First-principles data

1. Bi1 Ga1 Se3 (Ama2, no. 40): r²SCAN+rVV10 unit cell volume (20 atoms) 578.6 Å³
2. Ba2Sr3Sb3 (P63/mcm): r²SCAN+rVV10 unit cell volume 626.1 Å³, number of atoms in the cell 16, volume per atom 39.13 Å³
3. Co2 Pd1 Pt1 (Pmmm, no. 47): PET-OMat-S (machine-learned potential) conventional cell volume 53.48 Å³, number of formula units Z 1, volume per atom 13.37 Å³
4. Mg3 N4 Si1 Sr1 (Cm, no. 8): PET-OMat-S (machine-learned potential) cell volume (18 atoms) 232.4 Å³
5. C40 vanadium disilicide (P6422, no. 181): r2SCAN meta-GGA unit cell volume 112.4 Å³, number of formula units Z 3
6. rocksalt zirconium nitride: DFT (PBE) unit-cell volume 97.06 Å³, number of formula units Z 4, volume per atom 12.13 Å³
7. Cr2Te2ClI (Pmm2): r²SCAN+rVV10 unit cell volume 164.1 Å³, number of atoms in the cell 6
8. Na1 Sb5 Te8 (P2/m, no. 10): r²SCAN+rVV10 volume of the conventional unit cell 452.6 Å³, number of atoms in the cell 14, volume per atom 32.33 Å³